Computed values

formula; symmetry; functional; result
Al2Se2ICl; Cm; r2SCAN+rVV10 shifted to the HSE06 gap; "refractive index at 589 nm for light polarized at 55° to a 2.06; refractive index at 589 nm for light polarized along b 2.15; 589 nm refractive index for polarization 28° off the c-axis 2.17"
Tl2SrUBr8; P-1; r2SCAN+U shifted to the HSE06 gap; "refractive index at 589 nm for light polarized at 34° to a 1.85; 589 nm refractive index for polarization 22° off the c-axis 1.92; 589 nm refractive index along an indicatrix axis inclined at 52° to b 1.96"